Calculated properties

r²SCAN run on Rh3Sb2As2 [P2_1/c, monoclinic] finished: lightness (L*) = 76, a* = 2, b* = 2, metric chroma C*ab = 3